Calculated properties

With r²SCAN, we obtain for AgTaF$_{6}$ (silver hexafluorotantalate) (R$\bar{3}$) a ΔE(VB1–VB2) of 0.00 eV.
Calculations on Cs$_{2}$Tl$_{3}$Br$_{5}$ (C2/m) with r2SCAN+rVV10 yield a ΔE(VB1–VB2) of 0.09 eV.
With r²SCAN, we obtain for CaSeO$_{4}$ (calcium selenate) (P6$_{4}$22) a ΔE(VB1–VB2) of 0.10 eV.
Calculations on CuScOS (P4/nmm) with r²SCAN yield a ΔE(VB1–VB2) of 0.00 eV.
With r²SCAN, we obtain for K$_{2}$PtIn$_{2}$O$_{6}$ (C2/m) a ΔE(VB1–VB2) of 0.05 eV.
Calculations on K2LaPrO4 (P2/m, monoclinic) with r²SCAN yield a ΔE(VB1–VB2) of 0.06 eV.
With r2SCAN+rVV10, we obtain for Tl2ZrBr6 (R-3) a ΔE(VB1–VB2) of 0.10 eV.
With r²SCAN, we obtain for NaHfO(AsO$_{4}$) (C2/c) a ΔE(VB1–VB2) of 0.17 eV.
With r2SCAN+rVV10, we obtain for Na$_{2}$LiInSb$_{2}$ (Ibam) a ΔE(VB1–VB2) of 0.02 eV.
Calculations on K2CdZnAs2 (Ibam) with r2SCAN+rVV10 yield a ΔE(VB1–VB2) of 0.00 eV.
Calculations on Rb2CdI2Cl2 (I4/mmm) with r2SCAN+rVV10 yield a ΔE(VB1–VB2) of 0.00 eV.
With r2SCAN+rVV10, we obtain for Nb$_{3}$SI$_{6}$Br (P3m1) a ΔE(VB1–VB2) of 0.00 eV.
Calculations on PH$_{4}$I (P4/nmm) with r2SCAN+rVV10 yield a ΔE(VB1–VB2) of 0.00 eV.
Calculations on La2Bi2O7 (P21) with r²SCAN yield a ΔE(VB1–VB2) of 0.20 eV.
Calculations on C$_{6}$H$_{7}$NO$_{2}$S (benzenesulfonamide) (Pc) with r2SCAN+rVV10 yield a ΔE(VB1–VB2) of 0.00 eV.
With r2SCAN+rVV10, we obtain for CsRbZn$_{2}$As$_{2}$ (P$\bar{3}$m1) a ΔE(VB1–VB2) of 0.00 eV.
With r2SCAN+rVV10, we obtain for ZnSnSbAs (R3m) a ΔE(VB1–VB2) of 0.00 eV.
With r²SCAN, we obtain for Li$_{5}$La$_{5}$Si$_{4}$N$_{12}$ (P$\bar{4}$b2) a ΔE(VB1–VB2) of 0.00 eV.
With r2SCAN+rVV10, we obtain for CsHgCl$_{3}$ (P3$_{2}$) a ΔE(VB1–VB2) of 0.00 eV.
With r²SCAN, we obtain for Sr2Sn (Pnma) a ΔE(VB1–VB2) of 0.11 eV.
Calculations on CaTiN$_{2}$ (R$\bar{3}$m) with r²SCAN yield a ΔE(VB1–VB2) of 0.00 eV.
With r²SCAN, we obtain for InF$_{3}$ (indium fluoride) (Cmcm) a ΔE(VB1–VB2) of 0.00 eV.
With r2SCAN+rVV10, we obtain for In$_{2}$MoO$_{4}$(TeO$_{3}$)$_{2}$ (P2$_{1}$/c) a ΔE(VB1–VB2) of 0.00 eV.
Calculations on In$_{2}$(TeO$_{3}$)$_{3}$ (Pnma) with r²SCAN yield a ΔE(VB1–VB2) of 0.00 eV.
With r2SCAN+rVV10, we obtain for C6H18Cl2N18O4Zn (P3) a ΔE(VB1–VB2) of 0.00 eV.
With r²SCAN, we obtain for LaNb$_{7}$O$_{19}$ (P321) a ΔE(VB1–VB2) of 0.00 eV.
With r²SCAN, we obtain for Bi$_{2}$(SO$_{4}$)$_{3}$ (bismuth sulfate) (C2/c) a ΔE(VB1–VB2) of 0.08 eV.
Calculations on Cs$_{3}$Te$_{2}$S (P$\bar{6}$2m) with r2SCAN+rVV10 yield a ΔE(VB1–VB2) of 0.00 eV.
Calculations on CsKHgCl$_{4}$ (P2$_{1}$/m) with r2SCAN+rVV10 yield a ΔE(VB1–VB2) of 0.00 eV.
With r2SCAN+rVV10, we obtain for SrInBi (P3m1) a ΔE(VB1–VB2) of 1.03 eV.
Calculations on ThAl$_{4}$C$_{4}$ (I4/m) with r²SCAN yield a ΔE(VB1–VB2) of 0.00 eV.
With r2SCAN+rVV10, we obtain for Mg$_{3}$CdCl$_{8}$ (R$\bar{3}$m) a ΔE(VB1–VB2) of 0.00 eV.